{"compound": "MgO5Ti2", "space_group": "P2_1", "method": "r2SCAN", "volume of the conventional unit cell (48 atoms) [Å³]": 544.3}
{"compound": "Se3TeW2", "space_group": "P-6m2", "method": "HSE06+D3", "unit cell volume [Å³]": 268.3, "number of formula units Z": 2, "volume per atom [Å³]": 22.36}
{"compound": "FeNb2NiSn2", "space_group": "I-42d", "method": "MACE-MPA-0 (machine-learned potential)", "cell volume [Å³]": 424.5, "number of atoms in the cell": 24}
{"compound": "IrKS2", "space_group": "R-3m", "method": "PBEsol", "cell volume (hexagonal axes, 12 atoms) [Å³]": 281.6}
{"compound": "MoNiTi2", "space_group": "Fm-3m", "method": "PET-OMat-S (machine-learned potential)", "volume of the conventional unit cell [Å³]": 232.7, "number of formula units Z": 4}
{"compound": "Ag2Cu9Ni3Pt", "space_group": "Cm", "method": "PET-OMat-S (machine-learned potential)", "conventional cell volume [Å³]": 383.8, "number of formula units Z": 2}
{"compound": "C2SSeZr4", "space_group": "P-6m2", "method": "vdW-DF2", "volume of the unit cell [Å³]": 137.1, "number of atoms in the cell": 8}
{"compound": "Cd3FeIr4", "space_group": "P4/mmm", "method": "r2SCAN-L", "conventional cell volume [Å³]": 129.1, "number of atoms in the cell": 8}
{"compound": "Ga2N2Ti5Zr", "space_group": "Amm2", "method": "PET-MAD-S 1.6 (machine-learned potential)", "unit cell volume [Å³]": 281.4, "number of formula units Z": 2}
{"compound": "HfNb2Zr3GeSi2", "space_group": "Amm2", "method": "PBEsol", "volume of the conventional unit cell (Z = 2) [Å³]": 328.4, "volume per atom [Å³]": 18.24}
{"compound": "Pb3Sr", "space_group": "R-3m", "method": "r2SCAN", "conventional cell volume (hexagonal axes) [Å³]": 1149, "number of atoms in the cell": 36}
{"compound": "BaCuMnSe3", "space_group": "Cmcm", "method": "r2SCAN", "unit cell volume (24 atoms) [Å³]": 561.5}
{"compound": "KO3Ta", "space_group": "Amm2", "method": "r2SCAN", "volume of the unit cell [Å³]": 127.1, "number of atoms in the cell": 10}
{"compound": "AlCr2KO8", "space_group": "R-3", "method": "r2SCAN", "cell volume V (hexagonal axes) [Å³]": 483.1, "number of atoms in the cell": 36, "volume per atom [Å³]": 13.42}
{"compound": "K2Ni3Te4", "space_group": "Fmmm", "method": "PBE", "conventional cell volume [Å³]": 1043, "number of atoms in the cell": 36}
{"compound": "AgCu2F5", "space_group": "P2_1/m", "method": "r2SCAN+U", "unit cell volume [Å³]": 200.3, "number of formula units Z": 2}
{"compound": "OSc2", "space_group": "I4_1/amd", "method": "PBEsol", "volume of the unit cell (Z = 4) [Å³]": 181.4}
{"compound": "Ti6TlSnC2", "space_group": "Fm-3m", "method": "vdW-DF-cx", "volume of the conventional unit cell (Z = 4) [Å³]": 602.4}
{"compound": "CoHoP3Zn2", "space_group": "Amm2", "method": "PBE", "volume of the unit cell (28 atoms) [Å³]": 502.3, "volume per atom [Å³]": 17.94}
{"compound": "AcCuPuO6", "space_group": "C2", "method": "r2SCAN", "conventional cell volume [Å³]": 269.5, "number of atoms in the cell": 18}
{"compound": "HfPd6Y", "space_group": "R-3m", "method": "r2SCAN", "unit cell volume (hexagonal axes, 48 atoms) [Å³]": 788.2}
{"compound": "Cu5Ni", "space_group": "C2/m", "method": "SevenNet-0 (machine-learned potential)", "unit cell volume [Å³]": 138.8, "number of formula units Z": 2}
{"compound": "AlAu4Ca2GaMg2", "space_group": "C222", "method": "r2SCAN", "cell volume V (20 atoms) [Å³]": 422.7}
{"compound": "PaCoGa2", "space_group": "Cmcm", "method": "r2SCAN", "volume of the conventional unit cell (Z = 4) [Å³]": 268.0}